Within r²SCAN, Ba2Cu3Ge5 (space group No. 72) is found to have a mean Bader charge (Ba) of 1.22 e, a mean Bader charge (Cu) of -0.17 e and a mean Bader charge (Ge) of -0.39 e. Within r²SCAN+rVV10, ordered BaTe0.5S0.5 (space group No. 194) is found to have a mean Bader charge (Ba) of 1.43 e, a mean Bader charge (Te) of -1.38 e and a mean Bader charge (S) of -1.48 e. Within r²SCAN, SrCaAs2O7 (space group P-1) is found to have a mean Bader charge (Sr) of 1.70 e, a mean Bader charge (Ca) of 1.65 e, a mean Bader charge (As) of 2.82 e and a mean Bader charge (O) of -1.28 e. Within r²SCAN, TaPt6Cu (space group No. 123) is found to have a mean Bader charge (Ta) of 1.90 e, a mean Bader charge (Pt) of -0.39 e and a mean Bader charge (Cu) of 0.43 e.